First-principles data

Task: estimate the DFT-HSE06 result for monoclinic Ru₂Mg₂O₈ClF (Cm) (remark: doubtful: it relaxed to a cell whose proportions differ from the given one's by over 8%).
Answer: unit cell volume (28 atoms) 484.4 Å³

Q: What does MACE-MPA-0 (machine-learned potential) give for monoclinic MoRu₄Nb (C2/m)?
A: The unit cell volume (12 atoms) is 181.4 Å³.

Task: estimate the r2SCAN+rVV10 result for rhombohedral InPb₂TlBr₆ (R3).
Answer: unit cell volume (hexagonal axes, Z = 3) 1098 Å³ and volume per atom 36.61 Å³

Task: estimate the SevenNet-l3i5 (machine-learned potential) result for TiCu2 (Cmcm).
Answer: unit cell volume 159.9 Å³ and number of atoms in the cell 12

Q: What does DFT-PBEsol give for monoclinic SnGe₃O₈ (P2)?
A: The unit cell volume is 118.8 Å³ and the number of atoms in the cell is 12.

Q: What does vdW-DF3-opt2 give for trigonal Al₂ThC₂ (P3̄m1)?
A: The unit cell volume (Z = 1) is 68.05 Å³.

Q: What does DFT-PBEsol give for monoclinic W₂TiN₃ (Cm)?
A: The unit cell volume (Z = 2) is 117.2 Å³.

Q: What does DFT-PBE give for orthorhombic MgEuLa (Fmmm)?
A: The unit cell volume is 846.7 Å³ and the number of atoms in the cell is 24.

Q: What does DFT-HSE06 give for MgPb4SSe4 (I4/m)?
A: The unit cell volume is 544.2 Å³, the number of atoms in the cell is 20 and the volume per atom is 27.21 Å³.

Q: What does PET-OMat-S (machine-learned potential) give for monoclinic Ga₂In₃As₂PSb₂ (C2)?
A: The unit cell volume is 1166 Å³ and the number of formula units Z is 4.

Q: What does DFT-r2SCAN give for cubic PdSr₂Ba₆ (Fm3̄m)?
A: The unit cell volume (36 atoms) is 2118 Å³ and the volume per atom is 58.84 Å³.

Task: estimate the SevenNet-l3i5 (machine-learned potential) result for monoclinic Sr₂SiS₄ (P2₁/m).
Answer: unit cell volume (Z = 2) 350.6 Å³ and volume per atom 25.04 Å³

Task: estimate the DFT-PBE result for HZO (Cmmm).
Answer: unit cell volume 153.0 Å³ and number of atoms in the cell 12

Task: estimate the r2SCAN+rVV10 result for tetragonal Ni₃Sb (I4/mmm).
Answer: unit cell volume (8 atoms) 99.38 Å³

Task: estimate the DFT-PBEsol result for monoclinic Cd₄MgTe₂S₃ (Cm).
Answer: unit cell volume 555.6 Å³ and number of formula units Z 2

Task: estimate the r2SCAN+rVV10 result for orthorhombic arsenic(V) oxide.
Answer: unit cell volume 338.0 Å³, number of formula units Z 4 and volume per atom 12.07 Å³